DFT results

When Ir5Cr [P4/mmm] is calculated with PBEsol+DMFT, the γ is 14.922 mJ/(mol K²).
We ran r2SCAN on RuPd8 [I4/mmm] and found that its energy above the hull (EAH) is 36 meV atom⁻¹, its energy of cohesion is 4.31 eV/atom, its Fermi-level density of states is 0.93 per eV per atom, its bare linear specific-heat coefficient γb is 19.71 mJ/(mol K²) and its density ρ is 11.74 g/cc.
We ran r2SCAN on GaMo2C MAX phase and found that its vibrational entropy at 50 K is 7.2 J/(mol K), its vibrational entropy at 100 K is 29.6 J/(mol K), its vibrational entropy at 200 K is 71.6 J/(mol K), its vibrational entropy at 298 K is 103.2 J/(mol K), its vibrational entropy at 600 K is 166.4 J/(mol K) and its vibrational entropy at 1000 K is 215.6 J/(mol K).
When GaInAuCa [C2/m] is calculated with r2SCAN, the energy above the hull (EAH) is 1 meV atom⁻¹, the energy of cohesion is 3.32 eV/atom, the Fermi-level density of states is 0.28 per eV per atom, the bare linear specific-heat coefficient γb is 2.64 mJ/(mol K²), the density ρ is 8.11 g/cc and the ΔHf (incl. SOC) is -0.654 eV/atom.
We ran PBEsol+DMFT on PtNi3 [R-3m] and found that its γ is 40.84 mJ/(mol K²).
We ran PBEsol+DMFT on Fe3MnNb4 [Im-3m] and found that its γ is 67.400 mJ/(mol K²).
We ran r2SCAN on LaMgNiGa2 [Imm2] and found that its energy above the hull (EAH) is 71 meV atom⁻¹, its energy of cohesion is 3.69 eV/atom, its Fermi-level density of states is 0.56 per eV per atom, its bare linear specific-heat coefficient γb is 6.55 mJ/(mol K²) and its density ρ is 6.07 g/cc.
When Ni2Sc5Sb [I4/mcm] is calculated with PET-OMat, by thermodynamic integration, the m.p. (universal ML force field) is 1204 K, the latent heat of fusion (universal MLIP) is 107.2 kJ/mol and the ΔV/V on melting (uMLIP) is 2.3 %.
When ZnMn2Zr3 [P4/mmm] is calculated with PBEsol+DMFT, the γ is 22.098 mJ/(mol K²).
We ran r2SCAN on AgMgY [P-62m] and found that its heat capacity at constant volume (50 K) is 30.3 J/(mol K), its heat capacity at constant volume (100 K) is 54.3 J/(mol K), its heat capacity at constant volume (200 K) is 68.4 J/(mol K), its heat capacity at constant volume (298 K) is 71.7 J/(mol K), its heat capacity at constant volume (600 K) is 74.1 J/(mol K) and its heat capacity at constant volume (1000 K) is 74.4 J/(mol K).
We ran r2SCAN on Y3AuC [Pnma] and found that its energy above the hull (EAH) is 21 meV atom⁻¹, its energy of cohesion is 5.30 eV/atom, its Fermi-level density of states is 0.75 per eV per atom, its bare linear specific-heat coefficient γb is 8.90 mJ/(mol K²), its density ρ is 6.93 g/cc and its ΔHf (incl. SOC) is -0.632 eV/atom.
We ran r2SCAN on PdMgTe [F-43m] and found that its energy above the hull (EAH) is 38 meV atom⁻¹, its energy of cohesion is 3.44 eV/atom, its Fermi-level density of states is 0.03 per eV per atom, its bare linear specific-heat coefficient γb is 0.24 mJ/(mol K²), its density ρ is 6.67 g/cc and its ΔHf (incl. SOC) is -0.736 eV/atom.
When MgV6O15 [P1] is calculated with r2SCAN+U, the energy above the hull (EAH) is 49 meV atom⁻¹, the Fermi-level density of states is 0.05 per eV per atom, the bare linear specific-heat coefficient γb is 2.4 mJ/(mol K²) and the density ρ is 3.69 g/cc.
When VTiHfS6 [P312] is calculated with PBEsol+DMFT, the γ is 37.404 mJ/(mol K²).
When a-Fe76Co8B16 is calculated with r2SCAN (remark: a learned potential made the glass), the S_vib(300 K) is 3.04 k_B per atom and the energy of zero-point motion is 47.0 meV atom⁻¹.
We ran PBEsol+DMFT on RhSb2 [P21/c] and found that its γ is 0.255 mJ/(mol K²).